Simulation summary

We ran HSE06 on an oxygen vacancy defect in amorphous O-Si (33.3 at.% Si, balance O) (arithmetic mean over sites) (remark: this method missed its lab check; a learned potential made the glass; HSE06 spreads holes too much in silica; often inside a band) and found that its +1 → +2 charge transition level above the valence band top, atoms fixed in the relaxed structure of charge state +1 is -0.15 eV, its vertical (Franck–Condon) +1 → +2 transition level below the CBM is 7.64 eV, its 0 → +1 charge transition level above the valence band top, atoms fixed in the relaxed structure of charge state 0 is -0.11 eV and its vertical (Franck–Condon) 0 → +1 transition level below the CBM is 7.60 eV.
When MgZr3N4 (I4/mmm) is calculated with vdW-DF3-opt1 (remark: doubtful: it includes the strain energy of another functional's geometry), the E$_{f}$ is -1.87 eV atom⁻¹.
We ran anisotropic Eliashberg theory in r2SCAN on orthorhombic Sc$_{3}$BC$_{3}$ (Cmcm, #63) (spin-orbit: if heavy) and found that its anisotropic Eliashberg Tc with the r2SCAN functional (incl. SOC correction, if any) is 0.0 K.
When cubic Mg$_{17}$Ga$_{12}$ (I-43m, #217) is calculated with r²SCAN, the atomic volume is 19.3 Å^3/atom.
We ran r²SCAN on monoclinic PtRhO$_{4}$ (P2/m, #10) and found that its shear modulus is 97.3 GPa, its Young's modulus is 256 GPa, its Poisson's coefficient ν is 0.31, its crystallographic density D$_{x}$ is 9.48 g/cm^3, its K is 222 GPa and its elastic anisotropy (universal index) is 2.5.
We ran PBEsol on monoclinic InGa$_{4}$N$_{5}$ (Cm, #8) (under 3 GPa) and found that its average electron effective mass is 0.12 m₀.
We ran r2SCAN+rVV10 on trigonal NiPtBi (P-3m1, #164) and found that its unscreened free-electron (Drude) plasma energy is 3.96 eV, its smallest principal Drude plasma energy ħω_p is 2.82 eV, its lowest plasmon energy ħω_pl is 13.33 eV, its localized surface plasmon resonance quality factor −ε$_{1}$/ε$_{2}$ at 633 nm is 0.21, its solar-weighted absorptance of an optically thick sample is 36 % and its VLT (10 nm film) is 20 %.
We ran r2SCAN+rVV10 on monoclinic BiScO$_{4}$ (P2/c, #13) and found that its E$_{f}$ is -2.21 eV atom⁻¹.